Cu2MgWO6 in R3 / PET-OMat-S (machine-learned potential) / unit cell volume (hexagonal axes, 30 atoms): 326.7 Å³
CdCu2PbSe3S in Cm / DFT-r2SCAN / unit cell volume (Z = 2): 392.3 Å³
paraelectric Sn2P2S6 / r2SCAN+rVV10 / unit cell volume (Z = 2): 460.2 Å³
silver lithium bismuth antimonide (Ag2Li4BiSb) in P4/nmm / DFT (LDA) / unit cell volume: 269.9 Å³ / number of formula units Z: 2
ordered Sn0.75Si0.25 in R3m / DFT-PBE / unit cell volume (hexagonal axes): 387.5 Å³ / number of atoms in the cell: 12 / volume per atom: 32.29 Å³
PbBa3S2O10 in Cm / DFT-PBE / unit cell volume: 584.3 Å³ / number of atoms in the cell: 32
Mg2Hg2Se3S in Pm / DFT (LDA) / unit cell volume (8 atoms): 201.7 Å³
Cs2Sc3O2N2 in P-3m1 / r2SCAN+rVV10 / unit cell volume: 1119 Å³ / number of atoms in the cell: 36
scandium aluminum silicide (Sc3AlSi2) in Immm / DFT (LDA) / unit cell volume: 213.3 Å³ / number of formula units Z: 2
ScHfSn intermetallic in P63/mmc / DFT-r2SCAN / unit cell volume: 129.7 Å³ / number of atoms in the cell: 6 / volume per atom: 21.61 Å³
Cu6TeSe6 in R-3m / DFT-HSE06 / unit cell volume (hexagonal axes): 813.7 Å³ / number of atoms in the cell: 39
ScGe2InTe5 in P3m1 / rVV10 / unit cell volume: 272.8 Å³ / number of formula units Z: 1